Calculated properties

formula  space group  method  result
LiCu6  R-3  r2SCAN  volume of the unit cell (hexagonal axes, Z = 3) 242.1 Å³
SnMoSe4  P-6m2  optB88-vdW  volume of the unit cell 145.5 Å³; number of atoms in the cell 6
KSr2NSe  P4/mmm  PET-OMAD-S (machine-learned potential)  volume of the unit cell (5 atoms) 130.5 Å³
marcasite FeTe2  -  r2SCAN0  volume of the unit cell (Z = 2) 146.8 Å³
Pb2Ge2Se3Te3  Cm  rVV10  volume of the unit cell 592.4 Å³; number of atoms in the cell 20
Al5As4Sb  I-4  r2SCAN+D3(BJ)  volume of the unit cell 475.8 Å³; number of atoms in the cell 20
HoRh  Pm-3m  r2SCAN0  volume of the unit cell 38.50 Å³; number of atoms in the cell 2; volume per atom 19.25 Å³
Ta5Co  Cmmm  PBEsol  volume of the unit cell 196.8 Å³; number of formula units Z 2; volume per atom 16.40 Å³